{"formula": "PtPdSi2", "sg": "#11", "xc": "PET-OMAD-S (machine-learned potential)", "volume per atom [Å3/atom]": 14.7}
{"formula": "Y2MgIn9", "sg": "P4/mmm", "xc": "r²SCAN", "volume per atom [Å3/atom]": 24.4}
{"formula": "SrCaAu2Ga2", "sg": "#164", "case": "-0.75% uniaxial strain along [1-100]", "xc": "r²SCAN", "volume per atom [Å3/atom]": 23.1}
{"formula": "K2Ag2PuTe4", "sg": "#12", "xc": "r2SCAN+rVV10", "volume per atom [Å3/atom]": 31.4}
{"formula": "MgBeZn4S6", "sg": "#8", "case": "+2% uniaxial strain along [100]", "xc": "PBEsol", "volume per atom [Å3/atom]": 19.0}
{"formula": "CaBi2O5", "sg": "#61", "xc": "r²SCAN", "volume per atom [Å3/atom]": 15.4}
{"formula": "Hf2N2BrI", "sg": "#25", "xc": "r2SCAN+D3(BJ)", "volume per atom [Å3/atom]": 22.3}
{"formula": "YW2O6", "sg": "#26", "xc": "r²SCAN", "volume per atom [Å3/atom]": 12.7}
{"formula": "PdCu2", "sg": "#12", "xc": "SOGGA", "volume per atom [Å3/atom]": 12.4}
{"formula": "Pb2Mg4SSe5", "sg": "#156", "xc": "PBEsol", "volume per atom [Å3/atom]": 28.8}
{"formula": "RuCu3", "sg": "Pmmm", "xc": "optB86b-vdW", "volume per atom [Å3/atom]": 12.3}
{"formula": "Ba3W2N6", "sg": "#139", "xc": "PET-MAD-S 1.6 (machine-learned potential)", "volume per atom [Å3/atom]": 16.5}
{"formula": "LiCaOCl", "sg": "P63mc", "xc": "r²SCAN", "volume per atom [Å3/atom]": 17.1}
{"formula": "Cr6Ru", "sg": "R-3", "xc": "r²SCAN", "volume per atom [Å3/atom]": 13.2}
{"formula": "Mg2MnCl6", "sg": "C2/m", "case": "spins alternating (010) planes", "xc": "rev-vdW-DF2", "volume per atom [Å3/atom]": 22.1}
{"formula": "La2NiZnB", "sg": "#123", "xc": "LDA", "volume per atom [Å3/atom]": 21.2}